r2SCAN meta-GGA gives Si2CSn (No. 42) (+2% [001] uniaxial strain) a longest distance from C to its first shell of neighbours of 1.922 Å and a mean transverse strain of -0.451 %.